cubic strontium tin oxide
functional: r2SCAN meta-GGA
elastic stiffness constant C11: 323 GPa
elastic stiffness constant C12: 88.5 GPa
elastic stiffness constant C44: 92.8 GPa